DFT results

| Compound | Symmetry | Method | r2SCAN electronic dielectric constant |
|---|---|---|---|
| CsAg2TaS4 | I-42m | DFT-r2SCAN | 6.21 |
| CaCH | C2/m, #12 | DFT-r2SCAN | 3.75 |